According to HSE06+D3, monoclinic dilithium carbonate has a cell volume (24 atoms) of 223.9 Å³.
At the GGA-PBE level, ZrSn2SiO8 (C2/m) shows a cell volume of 274.8 Å³ and a number of formula units Z of 2.
According to HSE, lithium iodide (LiI) (Fm-3m) has a cell volume (Z = 4) of 214.2 Å³.
According to SevenNet-0 (machine-learned potential), Ba2ZrTiO6 (Fm-3m) has a cell volume (40 atoms) of 567.6 Å³.
According to DFT-LDA, Y2Ni2GeSi (P-6m2) has a cell volume (6 atoms) of 101.4 Å³.
At the rigid-ion Morse (force field) level, titania (TiO2) (P3_221) shows a cell volume of 172.6 Å³ and a number of formula units Z of 3.
According to r2SCAN+D3(BJ), BiTaSe4 (C2/m) has a cell volume (Z = 2) of 318.0 Å³.
According to BLYP, Cu3Au-type Pt3In has a cell volume of 70.86 Å³ and a number of formula units Z of 1.
According to r²SCAN, Cs2KOsO6 (Fmm2) has a cell volume of 747.6 Å³, a number of formula units Z of 4 and a volume per atom of 18.69 Å³.
According to GGA-PBE, ZnSb4 (P2_1/c) has a cell volume of 310.8 Å³ and a number of formula units Z of 2.
At the r²SCAN level, Cs3VSe4 (Pnma) shows a cell volume of 1234 Å³ and a number of atoms in the cell of 32.
At the GGA-PBEsol level, Zr2SiN4 (Imma) shows a cell volume (Z = 4) of 327.5 Å³.
According to DFT-LDA, B20 CoSi (P213) has a cell volume of 82.32 Å³ and a number of formula units Z of 4.
At the r²SCAN level, CaLaLuZn (I4/mmm) shows a cell volume of 495.8 Å³ and a number of atoms in the cell of 16.
According to GGA-PBEsol, Ta2CuAl5 (P4/mmm) has a cell volume of 123.0 Å³ and a number of atoms in the cell of 8.
According to r²SCAN, Pb2Pt3O8 (C2/m) has a cell volume of 383.8 Å³ and a number of formula units Z of 2.
At the r²SCAN level, ZnGaNO (Pmc2_1) shows a cell volume of 93.72 Å³ and a number of atoms in the cell of 8.
At the GGA-PBEsol level, LiCoSi (P4/nmm) shows a cell volume (6 atoms) of 82.44 Å³.
According to DFT-LDA, ScSbSe3 (Pnma) has a cell volume of 456.2 Å³ and a number of formula units Z of 4.
At the r²SCAN level, Hf8Zr3TiN4 (C2/m) shows a cell volume (32 atoms) of 552.3 Å³ and a volume per atom of 17.26 Å³.
According to r²SCAN, Nb3NiO8 (Cm) has a cell volume (Z = 2) of 313.9 Å³.
At the GGA-PBEsol level, InGa2BSb4 (P-4m2) shows a cell volume (Z = 1) of 216.2 Å³.
According to r²SCAN, NaMgSb (P4/nmm) has a cell volume of 164.4 Å³ and a number of atoms in the cell of 6.
According to SCAN, Cs3Cu2I5 (Pnma) has a cell volume of 1719 Å³ and a number of atoms in the cell of 40.
At the rev-vdW-DF2 level, Ta2Te8ICl (C2) shows a cell volume (24 atoms) of 738.7 Å³.
According to r²SCAN, Ta4Fe3 (P6/mmm) has a cell volume (Z = 1) of 104.9 Å³ and a volume per atom of 14.98 Å³.
According to r²SCAN, CaLaIr2P (C2) has a cell volume (20 atoms) of 416.2 Å³ and a volume per atom of 20.81 Å³.
At the PET-OMat-S (machine-learned potential) level, MgBe2As2 (P-3m1) shows a cell volume of 80.58 Å³, a number of atoms in the cell of 5 and a volume per atom of 16.12 Å³.
According to r²SCAN, ScRhV2O8 (C2/m) has a cell volume of 298.1 Å³, a number of formula units Z of 2 and a volume per atom of 12.42 Å³.
At the HSE level, ZnLa2PbO6 (R-3) shows a cell volume (hexagonal axes, Z = 3) of 410.2 Å³ and a volume per atom of 13.67 Å³.
According to r²SCAN, La3ThN4 (Pm-3m) has a cell volume of 145.4 Å³ and a number of formula units Z of 1.
According to r2SCAN+rVV10, SbSe2 (C2/m) has a cell volume (Z = 8) of 660.7 Å³ and a volume per atom of 27.53 Å³.